r²SCAN+SOC gives RuSn (Pm-3m) a unit-cell volume (Z = 1) of 33.00 Å³. MACE-MPA-0 (machine-learned potential) predicts that SrCuMnGe2 (I-4m2) has a volume of the unit cell (10 atoms) of 195.9 Å³ and a volume per atom of 19.59 Å³.